Computed values

Within r2SCAN, In3Ga2P4As [I-4m2] is found to have a calculated band gap E_g of 1.0 eV.